Computed values

Calculations on orthorhombic Li2MgCl2Br2 (space group Cmmm) with vdW-DF2 yield an E_f of -2.0 eV/atom.
Calculations on a V_Pt center in cubic TaPtGa (space group F-43m) (growth conditions giving the lowest defect formation energy) with r²SCAN with HSE06 band edges (remark: further charges may be stable) yield a formation energy (charge 0, Fermi level at VBM) of 3.40 eV.